Computed values

At the DFT (r2SCAN) level, Cs2TiF6 (P-3m1) shows a hole self-trapping energy of 1.74 eV, an ε_STH − ε_VBM of 3.95 eV and a hole hopping activation energy E_a of 0.15 eV.

According to r²SCAN+rVV10, BrCl2Rb3 (P4/mmm) has a hole self-trapping energy of 0.77 eV and an ε_STH − ε_VBM of 2.43 eV.